Crystal; Space group; Theory; Valence-band spin-splitting energy [meV]; Spin-splitting coefficient αVB [eV Å]; Spin-orbit-induced spin splitting in the conduction band [meV]; CB spin-splitting coefficient α [eV Å]
Ga2O3; R-3; r2SCAN + SOC; 0.00; 0.00; 0.00; 0.00